Crystal & Space group & Functional & E$_{f}$ [eV per atom] \\
\hline
Ti$_{3}$CoAl$_{3}$Si$_{2}$ & P$\bar{6}$2m & DFT-r2SCAN & -0.56 \\
CsUBr6 & R-3m & r2SCAN+U & -1.59 \\
Fr$_{2}$CuCl$_{5}$ & I4mm & r2SCAN+rVV10 & -1.48 \\
Ni$_{2}$AgGe & P4/mmm & r2SCAN+rVV10 & 0.07 \\
Ga$_{7}$As$_{2}$Sb$_{5}$ & R3m & DFT-PBEsol & -0.15 \\
KGaPH & P3m1 & DFT-HSE06 & -0.45 \\
IrGaGe & C2/m & DFT-r2SCAN & -0.37 \\
lillianite (Pb$_{3}$Bi$_{2}$S$_{6}$) & - & optB86b-vdW & -0.51 \\